We ran PBEsol on Al2PbS4 [P4/nbm, tetragonal] and found that its conventional cell volume (14 atoms) is 314.4 Å³. When GaScYN3 [Pmmm, orthorhombic] is calculated with PET-MAD-S 1.6+D3(BJ) (machine-learned potential), the cell volume (12 atoms) is 142.0 Å³ and the volume per atom is 11.84 Å³. When AlSe [P63/mmc] is calculated with r2SCAN+rVV10, the cell volume V (8 atoms) is 200.2 Å³. When Ta2AlScO8 [Imm2, orthorhombic] is calculated with r2SCAN, the cell volume V is 265.9 Å³ and the number of atoms in the cell is 24. We ran r2SCAN on SrInB2O6 [R-3] and found that its conventional cell volume (hexagonal axes) is 375.1 Å³ and its number of atoms in the cell is 30. We ran r2SCAN on VScLiO4 [Imma, orthorhombic] and found that its cell volume V (Z = 4) is 307.4 Å³ and its volume per atom is 10.98 Å³. When kappa-Co3AlC [Pm-3m] is calculated with r2SCAN, the unit cell volume is 50.21 Å³, the number of formula units Z is 1 and the volume per atom is 10.04 Å³. We ran r2SCAN on Zr3Pd4Ge2Si2 [Immm] and found that its volume of the conventional unit cell (Z = 2) is 363.7 Å³.